Computed values

In experiments on Ga2O3 (β, C2/m), the defect level below the conduction band is 0.8 eV (for Fe, deep acceptor, mainly on octahedral Ga(II) site). We ran PBE0 on Fe on Ga's site in β-Ga2O3 [C2/m] and found that its transition level above valence band (+1/0) is 1.02 eV and its transition level above valence band (0/-1) is 4.17 eV.
When hydrogen in an interstitial position (H_i) in alpha-YSF [P4/nmm, No. 129] is calculated with r2SCAN with HSE06 band edges, the transition level above valence band (+1/0) is 2.26 eV and the transition level below conduction band (+1/0) is 0.02 eV.